Simulation summary

We ran r2SCAN+rVV10 on triclinic C8H24InPSi2 (space group P-1) and found that its ⟨q_Bader⟩(In) is 1.15 e, its ⟨q_Bader⟩(Si) is 2.79 e, its ⟨q_Bader⟩(C) is -0.70 e, its ⟨q_Bader⟩(P) is -1.60 e and its ⟨q_Bader⟩(H) is 0.02 e.

We ran DFT (r2SCAN) on rhombohedral CuPd3Se6 (space group R3) and found that its ⟨q_Bader⟩(Cu) is 0.54 e, its ⟨q_Bader⟩(Pd) is 0.29 e and its ⟨q_Bader⟩(Se) is -0.23 e.

When MnP-type PdGe (space group Pnma) is calculated with DFT (r2SCAN), the ⟨q_Bader⟩(Pd) is -0.36 e and the ⟨q_Bader⟩(Ge) is 0.36 e.

We ran r2SCAN+rVV10 on monoclinic C8H5F2N3S (space group P2_1/c) and found that its ⟨q_Bader⟩(C) is 0.33 e, its ⟨q_Bader⟩(H) is 0.25 e, its ⟨q_Bader⟩(N) is -0.94 e, its ⟨q_Bader⟩(S) is 0.28 e and its ⟨q_Bader⟩(F) is -0.69 e.

We ran DFT (r2SCAN) on ScZr5Al2 (space group Pbam) and found that its ⟨q_Bader⟩(Sc) is 1.16 e, its ⟨q_Bader⟩(Zr) is 0.32 e and its ⟨q_Bader⟩(Al) is -1.38 e.

We ran r2SCAN+rVV10 on monoclinic Sr3InP (space group C2/m) and found that its ⟨q_Bader⟩(Sr) is 1.32 e, its ⟨q_Bader⟩(In) is -1.84 e and its ⟨q_Bader⟩(P) is -2.11 e.

When BaMg11 (space group I41/amd) is calculated with DFT (r2SCAN), the ⟨q_Bader⟩(Ba) is 1.13 e.

When cubic FeIr3 (space group Pm-3m) is calculated with DFT (r2SCAN), the ⟨q_Bader⟩(Fe) is 0.91 e and the ⟨q_Bader⟩(Ir) is -0.30 e.

When hexagonal ordered Ta0.5Nb1.5S3 (space group P6_322) is calculated with DFT (r2SCAN), the ⟨q_Bader⟩(Ta) is 1.74 e, the ⟨q_Bader⟩(Nb) is 1.50 e and the ⟨q_Bader⟩(S) is -1.04 e.

When monoclinic LaTmS3 (space group P2_1/m) is calculated with DFT (r2SCAN), the ⟨q_Bader⟩(La) is 1.93 e, the ⟨q_Bader⟩(Tm) is 1.98 e and the ⟨q_Bader⟩(S) is -1.30 e.

We ran DFT (r2SCAN) on orthorhombic MnNi14Ga (space group Amm2) and found that its ⟨q_Bader⟩(Mn) is 0.63 e, its ⟨q_Bader⟩(Ni) is -0.06 e and its ⟨q_Bader⟩(Ga) is 0.28 e.

When LiYbGaF6 (space group P-31c) is calculated with DFT (r2SCAN), the ⟨q_Bader⟩(Li) is 0.92 e, the ⟨q_Bader⟩(Yb) is 1.77 e, the ⟨q_Bader⟩(Ga) is 2.17 e and the ⟨q_Bader⟩(F) is -0.81 e.

We ran DFT (r2SCAN) on trigonal ScAg3Zn8 (space group P3m1) and found that its ⟨q_Bader⟩(Sc) is 1.54 e, its ⟨q_Bader⟩(Ag) is -0.21 e and its ⟨q_Bader⟩(Zn) is -0.11 e.

When orthorhombic Ni2IrZn (space group Pmm2) is calculated with DFT (r2SCAN), the ⟨q_Bader⟩(Ni) is 0.06 e, the ⟨q_Bader⟩(Ir) is -0.54 e and the ⟨q_Bader⟩(Zn) is 0.41 e.

When tetragonal BaSrSb (space group P4/nmm) is calculated with r2SCAN+rVV10, the ⟨q_Bader⟩(Ba) is 1.16 e and the ⟨q_Bader⟩(Sb) is -2.04 e.

We ran r2SCAN+rVV10 on hexagonal Cs3Rh2Br9 (space group P6_3/mmc) and found that its ⟨q_Bader⟩(Cs) is 0.85 e, its ⟨q_Bader⟩(Rh) is 0.72 e and its ⟨q_Bader⟩(Br) is -0.44 e.

When rhombohedral LiSn2SeS3 (space group R-3m) is calculated with DFT (r2SCAN), the ⟨q_Bader⟩(Li) is 0.89 e, the ⟨q_Bader⟩(Sn) is 1.48 e, the ⟨q_Bader⟩(Se) is -0.83 e and the ⟨q_Bader⟩(S) is -1.01 e.

We ran r2SCAN+rVV10 on monoclinic C8H11FeO5 (space group P2_1/m) and found that its ⟨q_Bader⟩(Fe) is 1.96 e, its ⟨q_Bader⟩(H) is 0.07 e, its ⟨q_Bader⟩(C) is 0.44 e and its ⟨q_Bader⟩(O) is -1.25 e.

When orthorhombic V2C (space group Pnma) is calculated with DFT (r2SCAN), the ⟨q_Bader⟩(V) is 0.94 e and the ⟨q_Bader⟩(C) is -1.87 e.

When cubic Mg3Ga (space group Pm-3m) is calculated with DFT (r2SCAN), the ⟨q_Bader⟩(Mg) is 1.19 e and the ⟨q_Bader⟩(Ga) is -3.58 e.

We ran r2SCAN+rVV10 on monoclinic Rb5AuH4 (space group C2/m) and found that its ⟨q_Bader⟩(Rb) is 0.77 e, its ⟨q_Bader⟩(Au) is -0.79 e and its ⟨q_Bader⟩(H) is -0.77 e.

We ran r2SCAN+rVV10 on monoclinic Ba6PN2 (space group C2/m) and found that its ⟨q_Bader⟩(Ba) is 0.91 e, its ⟨q_Bader⟩(P) is -1.83 e and its ⟨q_Bader⟩(N) is -1.83 e.

We ran DFT (r2SCAN) on monoclinic CoPd2Pt8 (space group C2/m) and found that its ⟨q_Bader⟩(Co) is 0.80 e, its ⟨q_Bader⟩(Pd) is 0.12 e and its ⟨q_Bader⟩(Pt) is -0.13 e.

When rhombohedral TlSnCl3 (space group R-3) is calculated with r2SCAN+rVV10, the ⟨q_Bader⟩(Tl) is 0.75 e, the ⟨q_Bader⟩(Sn) is 1.30 e and the ⟨q_Bader⟩(Cl) is -0.68 e.

We ran r2SCAN+rVV10 on orthorhombic BaSr2SnCl8 (space group Pmmm) and found that its ⟨q_Bader⟩(Ba) is 1.61 e, its ⟨q_Bader⟩(Sr) is 1.65 e, its ⟨q_Bader⟩(Sn) is 1.40 e and its ⟨q_Bader⟩(Cl) is -0.79 e.

We ran DFT (r2SCAN) on tetragonal SrCaSi2P4 (space group I-4) and found that its ⟨q_Bader⟩(Sr) is 1.47 e, its ⟨q_Bader⟩(Ca) is 1.49 e, its ⟨q_Bader⟩(Si) is 2.09 e and its ⟨q_Bader⟩(P) is -1.78 e.

When trigonal PdIrSbO6 (space group P-31c) is calculated with DFT (r2SCAN), the ⟨q_Bader⟩(Pd) is 1.27 e, the ⟨q_Bader⟩(Ir) is 1.96 e, the ⟨q_Bader⟩(Sb) is 2.98 e and the ⟨q_Bader⟩(O) is -1.04 e.

When monoclinic C17H16O3 (space group P2_1) is calculated with r2SCAN+rVV10, the ⟨q_Bader⟩(C) is 0.15 e, the ⟨q_Bader⟩(H) is 0.06 e and the ⟨q_Bader⟩(O) is -1.18 e.

We ran r2SCAN+rVV10 on monoclinic C13H24N2O (space group P2/c) and found that its ⟨q_Bader⟩(C) is 0.23 e, its ⟨q_Bader⟩(H) is 0.04 e, its ⟨q_Bader⟩(O) is -1.30 e and its ⟨q_Bader⟩(N) is -1.30 e.

When monoclinic RbBa2PuO6 (space group P2_1/c) is calculated with r2SCAN+U, the ⟨q_Bader⟩(Rb) is 0.85 e, the ⟨q_Bader⟩(Ba) is 1.61 e, the ⟨q_Bader⟩(Pu) is 2.72 e and the ⟨q_Bader⟩(O) is -1.13 e.

When ZrNiAuIn (space group F-43m) is calculated with DFT (r2SCAN), the ⟨q_Bader⟩(Zr) is 1.63 e, the ⟨q_Bader⟩(Ni) is -0.67 e, the ⟨q_Bader⟩(Au) is -1.27 e and the ⟨q_Bader⟩(In) is 0.31 e.

We ran DFT (r2SCAN) on PtCu4Au3 (space group I4/mmm) and found that its ⟨q_Bader⟩(Pt) is -0.48 e, its ⟨q_Bader⟩(Cu) is 0.37 e and its ⟨q_Bader⟩(Au) is -0.33 e.